First-principles data

With r²SCAN+rVV10, we obtain for glassy Al-Si-O-N (cation ratio Al:Si = 51:49, N/(N+O) = 0.43) (remark: a learned potential made the glass) a vibrational entropy (300 K) of 1.44 k_B per atom and a zero-point vibrational energy of 101 meV/atom.
Calculations on amorphous Si61Ca39 oxynitride with 45% N with r²SCAN+rVV10 (remark: a learned potential made the glass) yield a vibrational entropy (300 K) of 1.83 k_B per atom and a zero-point vibrational energy of 91.5 meV/atom.
Calculations on glassy ZnGeWOx (Zn:Ge:W = 60:20:20) with r²SCAN+rVV10 (remark: a learned potential made the glass) yield a vibrational entropy (300 K) of 2.67 k_B per atom and a zero-point vibrational energy of 67.9 meV/atom.
Calculations on glassy HfAlZrOx (Hf:Al:Zr = 59:36:5) with r²SCAN+rVV10 (remark: a learned potential made the glass) yield a vibrational entropy (300 K) of 2.14 k_B per atom and a zero-point vibrational energy of 75.1 meV/atom.
Calculations on glassy Ge–Si–Se–S (25 at.% Ge, 8 at.% Si, 33 at.% Se and 34 at.% S) with r²SCAN+rVV10 (remark: a learned potential made the glass) yield a vibrational entropy (300 K) of 4.08 k_B per atom and a zero-point vibrational energy of 38.8 meV/atom.
With DFT-r2SCAN, we obtain for melt-quenched amorphous W–Ni (71 at.% W and 29 at.% Ni) (remark: a learned potential made the glass; some cells are partly ordered) a vibrational entropy (300 K) of 4.27 k_B per atom and a zero-point vibrational energy of 28.9 meV/atom.
With r²SCAN+rVV10, we obtain for glassy Ge–Se (42 at.% Ge and 58 at.% Se) (remark: a learned potential made the glass) a vibrational entropy (300 K) of 4.81 k_B per atom and a zero-point vibrational energy of 27.1 meV/atom.
With r²SCAN+rVV10, we obtain for glassy TeO2-B2O3 (30 mol% B2O3, balance TeO2) (remark: a learned potential made the glass) a vibrational entropy (300 K) of 2.25 k_B per atom and a zero-point vibrational energy of 90.3 meV/atom.
With r²SCAN+rVV10, we obtain for glassy In–Ge–Te (17 at.% In, 40 at.% Ge and 43 at.% Te) (remark: a learned potential made the glass) a vibrational entropy (300 K) of 5.47 k_B per atom and a zero-point vibrational energy of 21.0 meV/atom.
Calculations on melt-quenched amorphous Co–Nb (82 at.% Co and 18 at.% Nb) with DFT-r2SCAN (remark: a learned potential made the glass) yield a vibrational entropy (300 K) of 3.69 k_B per atom and a zero-point vibrational energy of 34.9 meV/atom.
Calculations on glassy Ge–Sb–Se (42 at.% Ge, 23 at.% Sb and 35 at.% Se) with r²SCAN+rVV10 (remark: a learned potential made the glass) yield a vibrational entropy (300 K) of 4.88 k_B per atom and a zero-point vibrational energy of 25.8 meV/atom.
Calculations on glassy Sb–Te–S (16 at.% Sb, 57 at.% Te and 27 at.% S) with r²SCAN+rVV10 (remark: a learned potential made the glass) yield a vibrational entropy (300 K) of 5.54 k_B per atom and a zero-point vibrational energy of 22.7 meV/atom.
Calculations on amorphous Ta58Ga42 oxide with r²SCAN+rVV10 (remark: a learned potential made the glass) yield a vibrational entropy (300 K) of 2.42 k_B per atom and a zero-point vibrational energy of 71.8 meV/atom.
With r²SCAN+rVV10, we obtain for glassy ZnGeWOx (Zn:Ge:W = 71:15:14) (remark: a learned potential made the glass) a vibrational entropy (300 K) of 2.69 k_B per atom and a zero-point vibrational energy of 65.5 meV/atom.
With r²SCAN+rVV10, we obtain for glassy AsSbTe (atomic ratio As:Sb:Te = 50:20:30) (remark: a learned potential made the glass) a vibrational entropy (300 K) of 5.36 k_B per atom and a zero-point vibrational energy of 22.2 meV/atom.
With r²SCAN+rVV10, we obtain for glassy TaLaHfOx (Ta:La:Hf = 39:33:28) (remark: a learned potential made the glass) a vibrational entropy (300 K) of 2.67 k_B per atom and a zero-point vibrational energy of 64.4 meV/atom.
With r²SCAN+rVV10, we obtain for glassy Hf-Zr-O-N (cation ratio Hf:Zr = 62:38, N/(N+O) = 0.47) (remark: a learned potential made the glass) a vibrational entropy (300 K) of 2.42 k_B per atom and a zero-point vibrational energy of 67.9 meV/atom.
With r²SCAN+rVV10, we obtain for glassy BMgSiOx (B:Mg:Si = 69:21:10) (remark: a learned potential made the glass) a vibrational entropy (300 K) of 1.59 k_B per atom and a zero-point vibrational energy of 118 meV/atom.
Calculations on glassy Si–Te (44 at.% Si and 56 at.% Te) with r²SCAN+rVV10 (remark: a learned potential made the glass) yield a vibrational entropy (300 K) of 4.52 k_B per atom and a zero-point vibrational energy of 35.5 meV/atom.
With r²SCAN+rVV10, we obtain for glassy As–Se–S (7 at.% As, 24 at.% Se and 69 at.% S) (remark: a learned potential made the glass) a vibrational entropy (300 K) of 4.35 k_B per atom and a zero-point vibrational energy of 37.4 meV/atom.
With r²SCAN+rVV10, we obtain for amorphous As21In17Se56S6 (remark: a learned potential made the glass) a vibrational entropy (300 K) of 4.98 k_B per atom and a zero-point vibrational energy of 25.8 meV/atom.
With r²SCAN+rVV10, we obtain for glassy Ge–S (36 at.% Ge and 64 at.% S) (remark: a learned potential made the glass) a vibrational entropy (300 K) of 3.69 k_B per atom and a zero-point vibrational energy of 41.8 meV/atom.
With r²SCAN+rVV10, we obtain for glassy GeAsTe (atomic ratio Ge:As:Te = 10:40:50) (remark: a learned potential made the glass) a vibrational entropy (300 K) of 5.41 k_B per atom and a zero-point vibrational energy of 22.4 meV/atom.
Calculations on amorphous Si90H10 at 2.313 g/cm³ with r²SCAN+rVV10 (remark: a learned potential made the glass) yield a vibrational entropy (300 K) of 2.32 k_B per atom and a zero-point vibrational energy of 73.4 meV/atom.
With DFT-r2SCAN, we obtain for melt-quenched amorphous Ni–Co–P (69 at.% Ni, 25 at.% Co and 6 at.% P) (remark: a learned potential made the glass; some cells are partly ordered) a vibrational entropy (300 K) of 3.58 k_B per atom and a zero-point vibrational energy of 37.0 meV/atom.
Calculations on glassy SiBLiOx (Si:B:Li = 66:25:9) with r²SCAN+rVV10 (remark: a learned potential made the glass; the cells have voids) yield a vibrational entropy (300 K) of 1.71 k_B per atom and a zero-point vibrational energy of 109 meV/atom.
With DFT-r2SCAN, we obtain for melt-quenched amorphous Ni–Zr–Cu (59 at.% Ni, 34 at.% Zr and 7 at.% Cu) (remark: a learned potential made the glass) a vibrational entropy (300 K) of 4.13 k_B per atom and a zero-point vibrational energy of 30.2 meV/atom.
Calculations on amorphous Zr76Fe24 with DFT-r2SCAN (remark: a learned potential made the glass) yield a vibrational entropy (300 K) of 4.70 k_B per atom and a zero-point vibrational energy of 24.8 meV/atom.
Calculations on amorphous Sn76Zn13Ge11 oxide with r²SCAN+rVV10 (remark: a learned potential made the glass) yield a vibrational entropy (300 K) of 2.37 k_B per atom and a zero-point vibrational energy of 69.1 meV/atom.
With r²SCAN+rVV10, we obtain for glassy zinc hafnium oxide (Hf/(Zn+Hf) = 0.24) (remark: a learned potential made the glass) a vibrational entropy (300 K) of 2.81 k_B per atom and a zero-point vibrational energy of 59.4 meV/atom.
Calculations on amorphous W50Ni25P25 with DFT-r2SCAN (remark: a learned potential made the glass) yield a vibrational entropy (300 K) of 3.80 k_B per atom and a zero-point vibrational energy of 37.0 meV/atom.
With DFT-r2SCAN, we obtain for melt-quenched amorphous Co–Fe–B (63 at.% Co, 26 at.% Fe and 11 at.% B) (remark: a learned potential made the glass) a vibrational entropy (300 K) of 3.30 k_B per atom and a zero-point vibrational energy of 42.7 meV/atom.